{"compound": "Sc4Se5S", "space_group": "Pm", "method": "HSE06 hybrid DFT", "cell volume V [Å³]": 243.2, "number of formula units Z": 1, "volume per atom [Å³]": 24.32}
{"compound": "InTi2", "space_group": "Cmcm, no. 63", "method": "HSE06 hybrid DFT", "cell volume V (Z = 4) [Å³]": 219.2}
{"compound": "CaGaPt", "space_group": "P-6m2, no. 187", "method": "r2SCAN meta-GGA", "cell volume V [Å³]": 64.61, "number of atoms in the cell": 3, "volume per atom [Å³]": 21.54}
{"compound": "La2N6NbRe", "space_group": "Pc, no. 7", "method": "r2SCAN+rVV10", "cell volume V [Å³]": 260.0, "number of atoms in the cell": 20}
{"compound": "Cs2Hg3I8", "space_group": "Cm, no. 8", "method": "r2SCAN meta-GGA", "cell volume V [Å³]": 1255, "number of formula units Z": 2}
{"compound": "Cs2O3Pb", "space_group": "Cmc21, no. 36", "method": "PET-MAD-S 1.6 (machine-learned potential)", "cell volume V (24 atoms) [Å³]": 543.6, "volume per atom [Å³]": 22.65}
{"compound": "TmNdV4Fe13", "space_group": "R3m", "method": "DFT (PBE)", "cell volume V (hexagonal axes) [Å³]": 777.5, "number of formula units Z": 3}
{"compound": "BiCl4Sc3Se4", "space_group": "Cm, no. 8", "method": "MACE-MPA-0+D3(BJ) (machine-learned potential)", "cell volume V [Å³]": 628.5, "number of atoms in the cell": 24}
{"compound": "HoNi4As2", "space_group": "P42/mnm", "method": "r2SCAN meta-GGA", "cell volume V [Å³]": 192.4, "number of formula units Z": 2}
{"compound": "AsS2", "space_group": "P21, no. 4", "method": "r2SCAN+rVV10", "cell volume V (Z = 8) [Å³]": 544.8}
{"compound": "TaAs2", "space_group": "C2/m", "method": "r2SCAN meta-GGA", "cell volume V (12 atoms) [Å³]": 217.0, "volume per atom [Å³]": 18.08}
{"compound": "YNi2C2", "space_group": "Pm", "method": "r2SCAN meta-GGA", "cell volume V (10 atoms) [Å³]": 119.3}
{"compound": "tau-AlMn", "space_group": "P4/mmm, no. 123", "method": "MACE-MPA-0 (machine-learned potential)", "remark": "doubtful: it relaxed to a cell whose proportions differ from the given one's by over 8%", "cell volume V (Z = 1) [Å³]": 26.69, "volume per atom [Å³]": 13.34}
{"compound": "Mn3OPt", "space_group": "P-4m2, no. 115", "method": "r2SCAN meta-GGA", "cell volume V [Å³]": 67.31, "number of atoms in the cell": 5}
{"compound": "Te4Zr5", "space_group": "I4/m, no. 87", "method": "r2SCAN+rVV10", "cell volume V (Z = 2) [Å³]": 450.9}
{"compound": "CsAs2F7", "space_group": "Fmm2", "method": "r2SCAN meta-GGA", "cell volume V [Å³]": 743.2, "number of atoms in the cell": 40}
{"compound": "LuS2", "space_group": "P21/c, no. 14", "method": "r2SCAN meta-GGA", "cell volume V [Å³]": 229.2, "number of atoms in the cell": 12}
{"compound": "In4N3Sb", "space_group": "Pmm2, no. 25", "method": "DFT-LDA", "cell volume V (8 atoms) [Å³]": 149.5}
{"compound": "CCr2Mo", "space_group": "Cmcm, no. 63", "method": "DFT (PBEsol)", "cell volume V (Z = 4) [Å³]": 165.0, "volume per atom [Å³]": 10.32}
{"compound": "BrISb2Zn4", "space_group": "I-4, no. 82", "method": "DFT (PBEsol)", "cell volume V [Å³]": 461.8, "number of formula units Z": 2}
{"compound": "Ti2VNiIr2Al2", "space_group": "P-4m2", "method": "r2SCAN meta-GGA", "cell volume V (Z = 1) [Å³]": 112.1}
{"compound": "Se4WZn", "space_group": "Pnc2, no. 30", "method": "DFT (PBEsol)", "cell volume V [Å³]": 250.9, "number of formula units Z": 2}
{"compound": "Ca2O3Zn", "space_group": "Immm, no. 71", "method": "TM", "cell volume V [Å³]": 150.3, "number of atoms in the cell": 12, "volume per atom [Å³]": 12.52}
{"compound": "Br5Fr2In", "space_group": "P4/mmm, no. 123", "method": "r2SCAN meta-GGA", "cell volume V (8 atoms) [Å³]": 343.5}